Computed values

formula	symmetry	case	method	remark	result	measured
tetragonal Ag8Al4La	I4/mmm, No. 139	-	r2SCAN	-	volume 18.1 Å³/atom	-
orthorhombic BiF6La	Amm2, No. 38	-	r2SCAN	signs depend on the cell's orientation	second-harmonic coefficient (d31) -0.75 pm/V; second-harmonic coefficient (d32) -0.54 pm/V; second-harmonic coefficient (d33) 0.43 pm/V	-
rutile vanadium dioxide	-	+1.5% uniaxial strain along [110]	BEEF-vdW	-	calculated band gap 0.00 eV	unstrained VO2 (P21/c): band gap = 0.6 eV (298 K)
hexagonal Al2CaGe2Zn2	P-6m2, No. 187	-	r2SCAN	-	shear modulus 47 GPa; Young's modulus 112 GPa	-
Ba2CaNpO6	P21/c	-	HSE06	-	calculated band gap 4.21 eV	-
cubic AgBaPdSr	F-43m, No. 216	Ni_Ag, 1 in 8	r2SCAN	-	lattice constant a 7.745 Å; mean distance from the doped site to its 8 nearest neighbours 3.255 Å; change in volume per atom -1.394 %	-
tetragonal MgPd3	I4/mmm, No. 139	-	r2SCAN	-	states at the Fermi level per eV per atom of its element (Pd 4d) 0.50	-
tetragonal AlCaSr	P4/nmm, No. 129	-	HSE06	-	formation energy -0.09 eV/atom	-
Y2Zr2O7	C2/m	-	r2SCAN	-	electron density of states mass 0.52 m_e; effective density of conduction states at 300 K 9.3e+18 per cm³; distance to the next conduction band 0.51 eV; hole mass 2.6 m_e; hole density of states mass 5.2 m_e; effective density of valence states at 300 K 3e+20 per cm³	-
tetragonal Mg2MnPd9	P4/mmm, No. 123	-	r2SCAN	-	calculated band gap 0.00 eV	-
tetragonal Hf2LaRh2	I4/mmm, No. 139	-	r2SCAN	-	states at Fermi level with spin-orbit coupling 0.84 per eV per atom; cohesive energy with spin-orbit coupling 6.00 eV/atom	-
orthorhombic Lu2PbSe4	Pnma, No. 62	-	r2SCAN+rVV10	-	mean electron effective mass 0.80 m_e	-